DFT results

[r2SCAN+rVV10] Mn₂CsSbBr₂ [P4̄2m]: density ρ = 4.52 g/cm3, E_hull (compound itself excluded from the hull) = 94 meV/atom, E_coh = 3.25 eV/atom, DOS at the Fermi level = 0.02 per eV per atom